[DFT-r2SCAN] CrPd2Pt9 (space group P4/mmm): magnitude of the Cr spin magnetic moment with spin-orbit coupling = 3.04 μ_B
[DFT-r2SCAN] NbCoPt6 (space group C2/m): magnitude of the Co spin magnetic moment with spin-orbit coupling = 2.24 μ_B, total spin magnetic moment with spin-orbit coupling = 2.47 μB per formula unit
[r2SCAN+rVV10] Mn2ZrTe4 (space group C2/m): magnitude of the Mn spin magnetic moment with spin-orbit coupling = 4.27 μ_B
[DFT-r2SCAN] MnPt5Zn6 (space group Cmmm): magnitude of the Mn spin magnetic moment with spin-orbit coupling = 3.90 μ_B
[r2SCAN+rVV10] K2NpO2Br4 (space group C2/m): magnitude of the Np spin magnetic moment with spin-orbit coupling = 0.75 μ_B
[r2SCAN+rVV10] Cs5PtO2Se (space group P4/mmm): magnitude of the Pt spin magnetic moment with spin-orbit coupling = 0.37 μ_B, magnitude of the O spin magnetic moment with spin-orbit coupling = 0.20 μ_B
[DFT-r2SCAN] SrCuNpO5 (space group P-1): magnitude of the Cu spin magnetic moment with spin-orbit coupling = 0.58 μ_B
[DFT-r2SCAN] Fe3Ni4Ir (space group C2/m): magnitude of the Fe spin magnetic moment with spin-orbit coupling = 3.04 μ_B, magnitude of the Ni spin magnetic moment with spin-orbit coupling = 0.78 μ_B, magnitude of the Ir spin magnetic moment with spin-orbit coupling = 0.68 μ_B, total spin magnetic moment with spin-orbit coupling = 12.36 μB per formula unit
[r2SCAN+U] CuCoPu2O8 (space group Cmmm): magnitude of the Cu spin magnetic moment with spin-orbit coupling = 0.60 μ_B, magnitude of the Co spin magnetic moment with spin-orbit coupling = 2.51 μ_B, magnitude of the Pu spin magnetic moment with spin-orbit coupling = 1.80 μ_B
[r2SCAN+rVV10] RbMnSbSe3 (space group Cmc2_1): magnitude of the Mn spin magnetic moment with spin-orbit coupling = 4.19 μ_B
[DFT-r2SCAN] Mn2Pd3Pt4 (space group C2/m): magnitude of the Mn spin magnetic moment with spin-orbit coupling = 4.08 μ_B
[DFT-r2SCAN] Cs2RaZn3F12 (space group R-3m): magnitude of the Zn spin magnetic moment with spin-orbit coupling = 0.22 μ_B, total spin magnetic moment with spin-orbit coupling = 1.99 μB per formula unit